{"compound": "monoclinic HfO₂", "space_group": "P2₁/c, no. 14", "system": "In_{Hf}–S_{O} complex", "method": "hybrid DFT (HSE06)", "remark": "a level of In_Hf–S_O may be missing", "trap level Et − Ev (+/3+) [eV]": 1.83, "trap depth Ec − Et (+/3+) [eV]": 3.86, "trap level Et − Ev (−/+) [eV]": 2.18, "trap depth Ec − Et (−/+) [eV]": 3.51}